Simulation summary

DFT-r2SCAN run on CuInMgSn (#156) finished: energy of formation = -0.06 eV/atom
DFT-r2SCAN run on CeO5Rh2 (#62) finished: energy of formation = -1.96 eV/atom
DFT-r2SCAN run on AgSbS2 (Pnma) finished: energy of formation = -0.24 eV/atom; vs expt.: AgSbS2 (phase not stated): formation enthalpy = -0.267 eV/atom (298 K, EMF)
MS0 run on Pt4Ta (#87) (remark: doubtful: it includes the strain energy of another functional's geometry) finished: energy of formation = -0.59 eV/atom
DFT-r2SCAN run on C2PtRb2 (#164) finished: energy of formation = -0.16 eV/atom
DFT-r2SCAN run on Ag2CaF8Zr (#82) finished: energy of formation = -3.12 eV/atom
optB86b-vdW run on PbSiY2 (#38) finished: energy of formation = -0.62 eV/atom
DFT-r2SCAN run on AlCoSc4 (#216) finished: energy of formation = -0.28 eV/atom
DFT-r2SCAN run on PSc3Se2 (#12) finished: energy of formation = -1.85 eV/atom
DFT-r2SCAN run on Cu2MnNi (#119) finished: energy of formation = -0.08 eV/atom
DFT-r2SCAN run on B2Nb7 (#83) finished: energy of formation = -0.34 eV/atom
DFT (LDA) run on MnCrAlB2 (C2/m) (remark: doubtful: it includes the strain energy of another functional's geometry) finished: energy of formation = -0.52 eV/atom
DFT-r2SCAN run on AlC2V5 (#71) finished: energy of formation = -0.44 eV/atom
DFT-HSE06 run on OTeZr (#129) finished: energy of formation = -2.30 eV/atom
r²SCAN+rVV10 run on BNO2PtSr3 (#129) finished: energy of formation = -2.05 eV/atom
BEEF-vdW run on BaMg2LaCo (P4/mmm) finished: energy of formation = -0.05 eV/atom
DFT (LDA) run on Ba2Ca2GeO8Si (#6) (remark: doubtful: it includes the strain energy of another functional's geometry) finished: energy of formation = -3.01 eV/atom
DFT-PBEsol run on Cu3NbSeTe3 (R3m) finished: energy of formation = -0.31 eV/atom
r²SCAN+rVV10 run on Br3H2K3 (#12) finished: energy of formation = -1.45 eV/atom
DFT-r2SCAN run on CHf5Sn3 (#193) finished: energy of formation = -0.61 eV/atom
DFT-r2SCAN run on Ga5Ti6V (#10) finished: energy of formation = -0.46 eV/atom
MACE-MPA-0 (machine-learned potential) run on NaO3Ru (#166) finished: energy of formation = -1.22 eV/atom
DFT-r2SCAN run on U3O8 (P-62m) finished: energy of formation = -3.43 eV/atom; vs expt.: U3O8 (Amm2): formation enthalpy = -854.4 kcal/mol (298 K, combustion calorimetry)
DFT-r2SCAN run on C6N9Nd (#63) finished: energy of formation = -0.03 eV/atom